Calculated properties

r2SCAN + spin-orbit coupling gives positive charge carriers (holes) in platinum disulfide in R-3m (remark: The undoped crystal's own electrons and holes change the coefficient by 10 μV/K or more up to 10¹⁸ per cm³ at 900 K, and the second set's often at heavier doping and lower temperature too. Those values hang on the gap, and on giving electrons and holes the same relaxation time. r2SCAN usually makes a gap too narrow. HSE06 gives these bands a gap of 2.11 eV) a Seebeck coefficient at 600 K (doping 1e+18 per cm³) of 821 μV/K, a Seebeck coefficient at 600 K (doping 1e+19 per cm³) of 623 μV/K, a Seebeck coefficient at 600 K (doping 1e+20 per cm³) of 424 μV/K and a Seebeck coefficient at 600 K (doping 1e+21 per cm³) of 224 μV/K. HSE06 + spin-orbit coupling gives electrons in the conduction band of AgZnInF6 in P-31c a Seebeck coefficient at 600 K (doping 1e+18 per cm³) of -492 μV/K, a Seebeck coefficient at 600 K (doping 1e+19 per cm³) of -297 μV/K and a Seebeck coefficient at 600 K (doping 1e+20 per cm³) of -126 μV/K. HSE06 + spin-orbit coupling predicts that electrons in the conduction band of molybdenum diphosphide in Cmc2_1 has a Seebeck coefficient at 600 K (doping 1e+18 per cm³) of 1 μV/K, a Seebeck coefficient at 600 K (doping 1e+19 per cm³) of 1 μV/K, a Seebeck coefficient at 600 K (doping 1e+20 per cm³) of 0 μV/K and a Seebeck coefficient at 600 K (doping 1e+21 per cm³) of -18 μV/K. r2SCAN + spin-orbit coupling gives electrons in PbSO4 in Pnma a Seebeck coefficient at 600 K (doping 1e+18 per cm³) of -761 μV/K, a Seebeck coefficient at 600 K (doping 1e+19 per cm³) of -563 μV/K, a Seebeck coefficient at 600 K (doping 1e+20 per cm³) of -365 μV/K and a Seebeck coefficient at 600 K (doping 1e+21 per cm³) of -171 μV/K. r2SCAN + spin-orbit coupling predicts that positive charge carriers (holes) in MgZrN2 in I4_1/amd (remark: The undoped crystal's own electrons and holes change the coefficient by 10 μV/K or more up to 10¹⁸ per cm³ at 900 K, and the second set's often at heavier doping and lower temperature too. Those values hang on the gap, and on giving electrons and holes the same relaxation time. r2SCAN usually makes a gap too narrow. HSE06 gives these bands a gap of 1.57 eV) has a Seebeck coefficient at 600 K (doping 1e+18 per cm³) of 636 μV/K, a Seebeck coefficient at 600 K (doping 1e+19 per cm³) of 439 μV/K, a Seebeck coefficient at 600 K (doping 1e+20 per cm³) of 251 μV/K and a Seebeck coefficient at 600 K (doping 1e+21 per cm³) of 104 μV/K. r2SCAN + spin-orbit coupling predicts that holes in CdC6O4Cl2·3H2O in C2/c (remark: The undoped crystal's own electrons and holes change the coefficient by 10 μV/K or more up to 10¹⁸ per cm³ at 900 K, and the second set's often at heavier doping and lower temperature too. Those values hang on the gap, and on giving electrons and holes the same relaxation time. r2SCAN usually makes a gap too narrow. HSE06 gives these bands a gap of 2.11 eV; The holes are so heavy that they may hop rather than move in bands, which the calculation assumes) has a Seebeck coefficient at 600 K (doping 1e+18 per cm³) of 752 μV/K, a Seebeck coefficient at 600 K (doping 1e+19 per cm³) of 554 μV/K, a Seebeck coefficient at 600 K (doping 1e+20 per cm³) of 355 μV/K and a Seebeck coefficient at 600 K (doping 1e+21 per cm³) of 153 μV/K. r2SCAN + spin-orbit coupling predicts that positive charge carriers (holes) in CsCu2Sc3Te6 in C2/m (remark: The undoped crystal's own electrons and holes change the coefficient by 10 μV/K or more up to 10¹⁹ per cm³ at 300 K, up to 10¹⁹ at 600 K and up to 10²⁰ at 900 K, and the second set's often at heavier doping and lower temperature too. Those values hang on the gap, and on giving electrons and holes the same relaxation time. r2SCAN usually makes a gap too narrow. HSE06 gives these bands a gap of 0.47 eV) has a Seebeck coefficient at 600 K (doping 1e+18 per cm³) of 30 μV/K, a Seebeck coefficient at 600 K (doping 1e+19 per cm³) of 69 μV/K and a Seebeck coefficient at 600 K (doping 1e+20 per cm³) of 96 μV/K. r2SCAN + spin-orbit coupling predicts that electrons in the conduction band of Y3Ag3TiS8 in R-3m (remark: The undoped crystal's own electrons and holes change the coefficient by 10 μV/K or more up to 10¹⁸ per cm³ at 600 K and up to 10¹⁹ at 900 K, and the second set's often at heavier doping and lower temperature too. Those values, of which some even have their sign reversed, hang on the gap, and on giving electrons and holes the same relaxation time. r2SCAN usually makes a gap too narrow. HSE06 gives these bands a gap of 1.70 eV) has a Seebeck coefficient at 600 K (doping 1e+18 per cm³) of -699 μV/K, a Seebeck coefficient at 600 K (doping 1e+19 per cm³) of -580 μV/K, a Seebeck coefficient at 600 K (doping 1e+20 per cm³) of -383 μV/K and a Seebeck coefficient at 600 K (doping 1e+21 per cm³) of -186 μV/K.